Within PET-OMAD-S+D3(BJ) (machine-learned potential), ordered Sb2Se1.25S1.75 (space group Pm) is found to have a cell volume of 459.7 Å³ and a number of atoms in the cell of 20.
Sc4Ni2GaGe4 (space group C2/m) was studied in r2SCAN, where its volume of the conventional unit cell (Z = 2) equals 367.5 Å³.
Within r2SCAN, Co2PtNiSi2 (space group P-4m2) is found to have a cell volume V of 76.92 Å³ and a number of formula units Z of 1.
C15 ZrZn2 (space group Fd-3m) was studied in RPBE, where its cell volume (24 atoms) equals 414.6 Å³.
Within HSE06+D3, BiInF8 (space group C2) is found to have a unit cell volume of 604.8 Å³ and a number of formula units Z of 4.
Within rev-vdW-DF2, ordered Sn0.5Ge0.5Se0.25S0.5Te0.25 (space group Pm) is found to have a unit cell volume (8 atoms) of 204.9 Å³.
Rb2NaNbO4 (space group I-42m) was studied in r2SCAN, where its cell volume equals 334.3 Å³, its number of formula units Z equals 2 and its volume per atom equals 20.89 Å³.
Within PBEsol, Ba2TiO4 (space group I4/mmm) is found to have a cell volume V of 211.4 Å³ and a number of formula units Z of 2.
Within PBEsol, ZnN2 (space group C2/m) is found to have a unit cell volume of 77.94 Å³, a number of formula units Z of 2 and a volume per atom of 12.99 Å³.
LaAgMoWO8 (space group I-4) was studied in PET-OMat-S (machine-learned potential), where its unit cell volume (Z = 2) equals 349.3 Å³.
Within r2SCAN, Ta4N (space group P-421m) is found to have a volume of the conventional unit cell of 155.6 Å³ and a number of formula units Z of 2.
Within PET-MAD-S 1.6 (machine-learned potential), Cs4AuBr2Cl (space group P2/m) is found to have a volume of the unit cell of 373.6 Å³ and a number of atoms in the cell of 8.
Ba3Mn4O9 (space group P-6m2) was studied in r2SCAN+U, where its unit cell volume (16 atoms) equals 214.6 Å³ and its volume per atom equals 13.41 Å³.
FeGaO3 (space group C2/m) was studied in r2SCAN+U, where its cell volume V equals 218.2 Å³, its number of atoms in the cell equals 20 and its volume per atom equals 10.91 Å³.
Within r2SCAN, BaRhP (space group P2_13) is found to have a volume of the conventional unit cell (Z = 4) of 274.7 Å³.
Within r2SCAN, TiRhCoCd (space group F-43m) is found to have a volume of the conventional unit cell of 230.4 Å³, a number of formula units Z of 4 and a volume per atom of 14.40 Å³.